Computed values

Crystal & Space group & Functional & Result \\
\hline
cubic Laves phase YCo$_2$ & - & r2SCAN & unit-cell volume (Z = 8) 369.8 Å³ \\
monoclinic Y$_4$GeTe$_2$Se & #10 & r²SCAN+rVV10 & cell volume V (Z = 1) 214.3 Å³ \\
Cd2SCl2 & P-3m1 & vdW-DF3-opt2 & unit cell volume (Z = 1) 114.4 Å³ \\
monoclinic sodium aluminum chromium oxide NaAlCr$_2$O$_8$ & #12 & r2SCAN & unit cell volume (24 atoms) 306.0 Å³ \\
Cs2NpO4 & I4/mmm & r²SCAN+rVV10 & cell volume (Z = 2) 278.9 Å³ \\
orthorhombic lithium copper niobium sulfide LiCuNb$_2$S$_4$ & #51 & r²SCAN+rVV10 & unit cell volume 246.1 Å³; number of formula units Z 2; volume per atom 15.38 Å³ \\
orthorhombic gold silicide AuSi & #63 & r2SCAN & conventional cell volume 352.0 Å³; number of atoms in the cell 16 \\
TiVIr2 & Cmcm & r2SCAN & unit-cell volume 229.1 Å³; number of formula units Z 4 \\
alpha-Sn & Fd-3m & WC & unit cell volume (8 atoms) 283.8 Å³; volume per atom 35.47 Å³ \\
cubic LiZn intermetallic & #221 & LAK & unit cell volume (2 atoms) 29.19 Å³; volume per atom 14.59 Å³ \\
ThCr2Si2-type ScCo$_2$Si$_2$ & - & r2SCAN & cell volume (10 atoms) 133.9 Å³ \\
tetragonal Ge$_2$Cd$_2$STe$_3$ & #123 & SevenNet-0 (machine-learned potential) & unit cell volume 212.3 Å³; number of formula units Z 1; volume per atom 26.53 Å³ \\
hexagonal Mn$_5$Co intermetallic & #189 & HSE06 & cell volume (6 atoms) 60.06 Å³ \\
orthorhombic zinc mercury telluride ZnHg$_3$Te$_4$ & #31 & r2SCAN & unit cell volume (16 atoms) 538.4 Å³ \\
Pt & Fm-3m & GFN1-xTB (tight binding) & unit cell volume (4 atoms) 69.09 Å³ \\
NiAs-type titanium monosulfide & - & r2SCAN & unit-cell volume 59.32 Å³; number of atoms in the cell 4 \\